[r2SCAN meta-GGA] Ba₂NH in No. 166: highest phonon frequency ω_max = 802 cm-1, highest longitudinal-optic mode frequency at the Brillouin zone centre = 800 cm-1, average phonon wavenumber = 241 cm-1, Debye temperature from the first moment of the phonon density of states = 463 K, maximum phonon gap = 36 cm-1, energy of zero-point lattice vibrations = 44.9 meV per atom
[r2SCAN meta-GGA] InY₃O in No. 221: highest phonon frequency ω_max = 386 cm-1, average phonon wavenumber = 172 cm-1, Debye temperature from the first moment of the phonon density of states = 331 K, maximum phonon gap = 107 cm-1, energy of zero-point lattice vibrations = 32.1 meV per atom, specific heat at constant volume at 298 K = 0.292 J/(g K)
[r2SCAN meta-GGA] Ni3S2 in R32: highest phonon frequency ω_max = 373 cm-1, average phonon wavenumber = 240 cm-1, Debye temperature from the first moment of the phonon density of states = 460 K, maximum phonon gap = 30 cm-1, energy of zero-point lattice vibrations = 44.6 meV per atom, specific heat at constant volume at 298 K = 0.460 J/(g K)
[r2SCAN meta-GGA] RuLaBa₂O₆ in No. 12: highest phonon frequency ω_max = 744 cm-1, average phonon wavenumber = 270 cm-1, Debye temperature from the first moment of the phonon density of states = 518 K, maximum phonon gap = 114 cm-1, energy of zero-point lattice vibrations = 50.2 meV per atom, specific heat at constant volume at 298 K = 0.343 J/(g K)
[r2SCAN meta-GGA] Ca₂PO₄Cl in No. 57: highest phonon frequency ω_max = 1129 cm-1, highest longitudinal-optic mode frequency at the Brillouin zone centre = 1122 cm-1, average phonon wavenumber = 400 cm-1, Debye temperature from the first moment of the phonon density of states = 768 K, maximum phonon gap = 324 cm-1, energy of zero-point lattice vibrations = 74.5 meV per atom
[r²SCAN+U] CoCaF₅ in No. 15: highest phonon frequency ω_max = 688 cm-1, highest longitudinal-optic mode frequency at the Brillouin zone centre = 688 cm-1
[r²SCAN+rVV10] SnBa₂Se₃F₂ in No. 62: highest phonon frequency ω_max = 319 cm-1, average phonon wavenumber = 145 cm-1, Debye temperature from the first moment of the phonon density of states = 279 K, maximum phonon gap = 43 cm-1, energy of zero-point lattice vibrations = 27.0 meV per atom, specific heat at constant volume at 298 K = 0.284 J/(g K)
[r²SCAN+U] NiFe₂P₃O₁₂ in No. 167 (remark: may be too low, without LO-TO splitting): highest phonon frequency ω_max = 1058 cm-1
[r2SCAN meta-GGA] InZnF₆ in No. 148 (remark: may be too low, without LO-TO splitting): highest phonon frequency ω_max = 563 cm-1
[r2SCAN meta-GGA] NiZnSb in F-43m: highest phonon frequency ω_max = 222 cm-1, average phonon wavenumber = 148 cm-1, Debye temperature from the first moment of the phonon density of states = 283 K, maximum phonon gap = 23 cm-1, energy of zero-point lattice vibrations = 27.4 meV per atom, specific heat at constant volume at 298 K = 0.291 J/(g K)
[r2SCAN meta-GGA] CrAg₂Se₂F in No. 59 (remark: has imaginary modes; may be too low, without LO-TO splitting): highest phonon frequency ω_max = 271 cm-1
[r2SCAN meta-GGA] La5Ta2O12 in C2/m: highest phonon frequency ω_max = 733 cm-1, average phonon wavenumber = 296 cm-1, Debye temperature from the first moment of the phonon density of states = 568 K, maximum phonon gap = 23 cm-1, energy of zero-point lattice vibrations = 55.1 meV per atom, specific heat at constant volume at 298 K = 0.313 J/(g K)